Calculated properties

Compound; Space group; Theory; Result
trigonal Ba2 Hf1 S6 Zr1; P-3m1; PET-MAD-S 1.6 (machine-learned potential); unit cell volume (10 atoms) 256.1 Å³
rhombohedral Ga1 In1 O3; R-3; GGA-PBEsol; "unit cell volume (hexagonal axes) 341.7 Å³; number of atoms in the cell 30"
D022 TaNi3; I4/mmm; PET-OMAD-S (machine-learned potential); "unit cell volume 95.18 Å³; number of formula units Z 2; volume per atom 11.90 Å³"
rhombohedral B2 O6 Pb1 Si1; R-3; GGA-PBE; "unit cell volume (hexagonal axes) 321.5 Å³; number of atoms in the cell 30; volume per atom 10.72 Å³"
rhombohedral I1 Mn1 O2; R-3m; r2SCAN+U; "unit cell volume (hexagonal axes) 183.8 Å³; number of atoms in the cell 12"
trigonal Al1 Ga2 N3; P3m1; MACE-MPA-0 (machine-learned potential); "unit cell volume 67.97 Å³; number of atoms in the cell 6"
trigonal Cd3 S1 Se2; P3m1; Stillinger-Weber (force field); "unit cell volume 320.5 Å³; number of formula units Z 2"
Ba2Mg3ZnP4; P-3m1; LAK; "unit cell volume 495.2 Å³; number of formula units Z 2"
monoclinic Br3 I2 Li1 Tl4; C2/m; rev-vdW-DF2; unit cell volume (20 atoms) 732.6 Å³
W2MoGeSi5; Cm; GGA-PBE; unit cell volume (18 atoms) 251.2 Å³
orthorhombic Pb2 S6 Ti1 Zr1; Amm2; GGA-PBEsol; "unit cell volume 476.1 Å³; number of formula units Z 2"
monoclinic Ba2 O11 Te2 V2; P21/m; vdW-DF-cx; "unit cell volume 541.6 Å³; number of atoms in the cell 34"
monoclinic Mg1 Te4 V2; C2/m; r²SCAN; "unit cell volume 363.0 Å³; number of atoms in the cell 14; volume per atom 25.93 Å³"
BiGaO3; C2/m; GGA-PBEsol; unit cell volume (Z = 4) 287.0 Å³
orthorhombic Br5 Cl1 Zr2; Amm2; r2SCAN+D3(BJ); unit cell volume (16 atoms) 487.6 Å³
CdHgZn2Se4; Pm; PBEsol+D3(BJ); "unit cell volume 201.4 Å³; number of atoms in the cell 8"